Computed values

When Ag3PuCl6 in R-3 is calculated with r²SCAN+U, the net magnetic moment μ is 0.5 μ_B/atom.
When V2Pd8Ge (vanadium palladium germanide) in Immm is calculated with r2SCAN meta-GGA, the average QTAIM atomic volume of V is 10.2 Å³, the average QTAIM atomic volume of Pd is 16.7 Å³ and the average QTAIM atomic volume of Ge is 12.0 Å³.
We ran r²SCAN+U+rVV10 on dichromium pentoxide in Pmmn (at 300 K) and found that its lattice thermal conductivity along the a axis within a single 100 nm grain is 6.3 W/(m·K), its b-axis κph within one 100 nm crystallite is 5.2 W/(m·K) and its single-grain lattice thermal conductivity κl (c axis, 100 nm grain) is 1.5 W/(m·K).
We ran r²SCAN+rVV10 with HSE06 band edges on an O vacancy in cadmium telluromolybdate in P-421m (site 4e at 0.18 0.68 0.43, in the growth that favours it most) and found that its E_form (EF at midgap) is 0.73 eV.
When Sn2STe in Pmn21 is calculated with rVV10, the heat of formation is -0.4 eV atom⁻¹.
We ran r²SCAN shifted to the HSE06 gap on Sr2(CN2)F2 in P-3m1 and found that its direct absorption onset at α = 1 μm⁻¹ is 6.36 eV, its calculated absorption onset relative to the band gap is 1.36 eV, its direct absorption onset at α = 10 μm⁻¹ is 6.53 eV, its direct-transition absorption coefficient α(589 nm) is 0.00 per μm and its ideal solar conversion efficiency of a 0.5 micron thick PV cell without phonon-assisted absorption is 0.0 %.
When NaV(SO4)2 in R-3 is calculated with r²SCAN+U, the effective density of states in the valence band at room temperature is 6.5e+20 cm^-3, the energy offset ΔE to the next same-spin valence band is 0.12 eV and the depth of the opposite-spin valence-band top below the VBM is 1.45 eV.
When Nb3MoSe8 in Pm is calculated with r²SCAN+rVV10, the net magnetic moment μ is 0.0 μ_B/atom.
When La6Pt13Al4 intermetallic in Im-3m is calculated with r2SCAN meta-GGA, the ωp is 2.06 eV, the square root of the mean-square Fermi velocity is 2.95 ×10⁵ m/s and the electrical resistivity times electron MFP is 37.3 ×10⁻¹⁶ Ω m².
When AuCd-type MoPt (-1.6% biaxial strain in the (010) plane) is calculated with MEAM (force field), the average volume per atom is 14 A^3/atom.
When KPb2PuBr8 in P2/m is calculated with r²SCAN+rVV10, the electron effective mass along [101] is 2.1 m0.
We ran r2SCAN meta-GGA on Ni3Al2Si (nickel aluminum silicide) in Cmmm and found that its ωp is 5.54 eV, its square root of the mean-square Fermi velocity is 6.21 ×10⁵ m/s, its electrical resistivity times electron MFP is 11.1 ×10⁻¹⁶ Ω m², its minimum plasma frequency is 4.32 eV, its ħω_p (max) is 6.83 eV and its resistivity–mean free path product along the best axis is 8.37 ×10⁻¹⁶ Ω m².
When Nb3V2W2 intermetallic in C2/m is calculated with r2SCAN meta-GGA, the imaginary dielectric function ε2 (interband only) at 0.5 eV is 119, the imaginary dielectric function ε2 (interband only) at 0.75 eV is 45, the imaginary dielectric function ε2 (interband only) at 1 eV is 28, the imaginary dielectric function ε2 (interband only) at 1.25 eV is 23, the imaginary dielectric function ε2 (interband only) at 1.5 eV is 24 and the imaginary dielectric function ε2 (interband only) at 2 eV is 25.
We ran r²SCAN+rVV10 on the trigonal BaMg2Bi2(0001)/rhombohedral In6WO12(0001) interface and found that its ideal work of separation is 1.05 J/m^2, its shortest interatomic distance across the interface is 1.95 Å and its interface dipole is -0.99 eV.
When BeZnSn2As4 (beryllium zinc tin arsenide) in I-4 is calculated with HSE06 with spin–orbit coupling, the intrinsic carrier density at 600 K is 3.5e+14 cm^-3 and the intrinsic carrier density at 900 K is 3.4e+16 cm^-3.
When Pt2Si2SO5 in Cm is calculated with HSE06 hybrid DFT (remark: doubtful), the directionally averaged hole effective mass (harmonic mean) is 0.682 m0.